First-principles data

Task: estimate the r2SCAN+U+rVV10 result for NiSbO2Cl in P21/m.
Answer: mean Ni spin moment together with the spin it induces in its surroundings 2 Bohr magnetons

Task: estimate the DFT-r2SCAN result for VWP4 in Cm.
Answer: mean V spin moment together with the spin it induces in its surroundings 0.57 Bohr magnetons

Q: What does r2SCAN+U+rVV10 give for CuFeBr3Cl in P1?
A: The mean Fe spin moment together with the spin it induces in its surroundings is 5 Bohr magnetons.

Q: What does r2SCAN+U+rVV10 give for Cs2MnI2Br4 in I4/mmm?
A: The mean Mn spin moment together with the spin it induces in its surroundings is 3 Bohr magnetons.

Task: estimate the DFT-r2SCAN result for Cs2KCdF6 in Fm-3m.
Answer: mean Cd spin moment together with the spin it induces in its surroundings 0.34 Bohr magnetons and mean F spin moment together with the spin it induces in its surroundings 0.11 Bohr magnetons

Q: What does r2SCAN+U give for Na3Ni2FeO6 in C2/m?
A: The mean Ni spin moment together with the spin it induces in its surroundings is 1 Bohr magnetons and the mean Fe spin moment together with the spin it induces in its surroundings is 5 Bohr magnetons.

Task: estimate the DFT-r2SCAN result for LaMnSbO in P4/nmm.
Answer: mean Mn spin moment together with the spin it induces in its surroundings 4.54 Bohr magnetons

Q: What does DFT-r2SCAN give for Li5TcO5 in C2/m (remark: With all its spins parallel, the crystal lies 45 meV per spin above this order in r2SCAN, which is far less than in the model. So its spins don't follow the model, and none of these values can be relied on)?
A: The mean Tc spin moment together with the spin it induces in its surroundings is 1.72 Bohr magnetons.